Simulation summary

MnSn5Se6 in C2/m
functional: r2SCAN+rVV10
elastic stiffness C44: 44.3 GPa
elastic stiffness C55: 45.6 GPa
elastic stiffness C66: 26.6 GPa
elastic stiffness C15: -19.9 GPa
elastic stiffness C25: 20.5 GPa
elastic stiffness C35: 0.6 GPa